DFT results

According to TM, HfMoNiTi (P4mm) has a cell volume V of 62.63 Å³, a number of formula units Z of 1 and a volume per atom of 15.66 Å³. At the HSE level, Li2WO3(TeO3) (P21/c) shows a unit-cell volume of 491.6 Å³ and a number of formula units Z of 4. According to GGA-PBEsol, La4Pb3SiO4 (I4mm) has a unit cell volume (24 atoms) of 543.5 Å³. At the r²SCAN level, GeORb (I4/mmm) shows a conventional cell volume (12 atoms) of 318.5 Å³. According to HSE, MoN3Y (Pmc21) has a unit cell volume (Z = 2) of 128.7 Å³ and a volume per atom of 12.87 Å³. At the vdW-DF2 level, GeHgMg2 (Fm-3m) shows a cell volume (16 atoms) of 356.3 Å³. At the HISS level, PbCdSn2Te4 (P2/m) shows a unit cell volume of 251.4 Å³ and a number of atoms in the cell of 8. At the Tersoff (force field) level, SiC (Cm) shows a unit-cell volume (Z = 8) of 193.0 Å³ and a volume per atom of 12.06 Å³. At the HSE level, Ge3Ir4Ti (I4/mmm) shows a unit cell volume (16 atoms) of 231.1 Å³. At the GGA-PBE level, TiS (P4/nmm) (remark: doubtful: it relaxed to a cell whose proportions differ from the given one's by over 8%) shows a unit cell volume of 66.09 Å³ and a number of formula units Z of 2. According to HSE, GeLi2PbS4 (I-42m) has a unit-cell volume of 333.1 Å³ and a number of atoms in the cell of 16. According to r2SCAN+rVV10, Cd3In (Cmcm) has a conventional cell volume (Z = 4) of 365.0 Å³ and a volume per atom of 22.81 Å³. According to GGA-PBEsol, AlAsInP (P3m1) has a unit cell volume (4 atoms) of 96.29 Å³. At the GGA-PBEsol level, Cr3N8Th4 (I4/mmm) shows a unit-cell volume (30 atoms) of 378.6 Å³. According to r²SCAN, BaMgO4Ti (I-4) has a unit cell volume of 237.2 Å³ and a number of atoms in the cell of 14. At the r²SCAN level, C8CsTe (P-1) shows a unit-cell volume of 403.2 Å³ and a number of formula units Z of 2. According to GGA-PBEsol, CrMoN4W2 (P-6m2) has a volume of the conventional unit cell (Z = 1) of 75.42 Å³. At the r2SCAN+rVV10 level, ZrGeTe3 (Fdd2) shows a volume of the conventional unit cell (Z = 16) of 2450 Å³ and a volume per atom of 30.63 Å³. At the r²SCAN level, Heusler Ag2InLa shows a unit cell volume of 373.4 Å³, a number of atoms in the cell of 16 and a volume per atom of 23.34 Å³. At the PET-OMat-S (machine-learned potential) level, NiPtW2 (Pmmm) shows a cell volume V (4 atoms) of 58.35 Å³. At the r2SCAN+U level, CdCuO2 (Cmme) shows a cell volume of 189.0 Å³ and a number of formula units Z of 4. At the r2SCAN+rVV10 level, CsNbO3 (R-3) shows a conventional cell volume (hexagonal axes, Z = 6) of 523.2 Å³ and a volume per atom of 17.44 Å³. At the GGA-PBEsol level, Cd6SeTe5 (Cmmm) shows a cell volume V (24 atoms) of 632.0 Å³. At the PET-OMat-S (machine-learned potential) level, Hf2N4TiZr (I4/mmm) shows a volume of the conventional unit cell of 181.4 Å³ and a number of formula units Z of 2. According to MACE-MPA-0 (machine-learned potential), La6Cu3Ni (Amm2) has a conventional cell volume of 529.3 Å³ and a number of formula units Z of 2. At the r²SCAN level, Ag5ScY4 (P4/mmm) shows a volume of the unit cell (Z = 1) of 230.3 Å³ and a volume per atom of 23.03 Å³. At the GGA-PBEsol level, PtCu2Al4 (C2/m) shows a unit cell volume (14 atoms) of 196.4 Å³. According to r²SCAN, Cu2LuS4Sc (P3m1) has a unit-cell volume of 149.9 Å³ and a number of formula units Z of 1. According to GGA-PBE, PtSi4Ti3 (Pm) has a unit cell volume of 119.3 Å³ and a number of formula units Z of 1. According to r²SCAN, Au3Mg2Pd2 (C2/m) has a conventional cell volume of 231.3 Å³ and a number of formula units Z of 2. At the r²SCAN level, Ca3O12W2Zn3 (Ia-3d) shows a volume of the conventional unit cell (160 atoms) of 1965 Å³. According to r2SCAN+U, CrO3V (P-1) has a cell volume of 101.8 Å³ and a number of formula units Z of 2.